DFT results

DFT-PBEsol gives Hf5WCu2 (Fmmm) (remark: doubtful: the cells may differ in a second way, such as a distortion that only some of them made, so their differences needn't come from the stated change) a volume of the unit cell (Z = 4) of 576.9 Å³.
GFN1-xTB (tight binding) gives diamond-cubic Ge a volume of the conventional unit cell of 195.0 Å³ and a number of atoms in the cell of 8.
DFT-r2SCAN predicts that paraelectric SrBi<sub>2</sub>Nb<sub>2</sub>O<sub>9</sub> has a unit cell volume (28 atoms) of 375.8 Å³.
PET-OMAD-S (machine-learned potential) predicts that AgBGe (P6<sub>3</sub>/mmc, hexagonal) has a cell volume V (6 atoms) of 89.24 Å³.
r2SCAN+rVV10 predicts that Ba2TaN3 (C2/c) has a unit-cell volume of 956.6 Å³ and a number of atoms in the cell of 48.
r2SCANh predicts that PrB<sub>6</sub> (Pm-3m, cubic) has a volume of the unit cell (Z = 1) of 70.77 Å³ and a volume per atom of 10.11 Å³.
DFT-r2SCAN predicts that O3-type NaCrO<sub>2</sub> has a unit cell volume (hexagonal axes) of 121.3 Å³ and a number of atoms in the cell of 12.
r2SCAN+rVV10 gives La4OsRhCl2 (P2/m) a unit-cell volume of 221.1 Å³, a number of atoms in the cell of 8 and a volume per atom of 27.64 Å³.
DFT-PBE gives rock-salt ZrC (Fm-3m) a unit-cell volume (8 atoms) of 104.7 Å³.
DFT-r2SCAN predicts that CoAl<sub>6</sub> (Fmmm, orthorhombic) has a unit-cell volume of 408.3 Å³, a number of formula units Z of 4 and a volume per atom of 14.58 Å³.
r2SCAN+rVV10 gives CsKMoSe<sub>4</sub> (P2<sub>1</sub>/m, monoclinic) a cell volume (14 atoms) of 464.4 Å³.
DFT-PBEsol predicts that rock-salt NaBr (Fm-3m) has a unit cell volume (8 atoms) of 207.6 Å³.